SbSn₅Y₈ (I-4)
functional: r2SCAN
energy above hull (E_hull): 21 meV atom⁻¹
cohesive energy: 4.64 eV/atom
electronic DOS g(EF): 0.66 per eV per atom
Sommerfeld parameter γ from the bare DOS at EF: 21.8 mJ/(mol K²)
mass density: 5.92 g/cm³
formation enthalpy with spin-orbit coupling: -0.937 eV/atom

Co₅V (Cmmm)
functional: PBEsol+DMFT
γel: 41.802 mJ/(mol K²)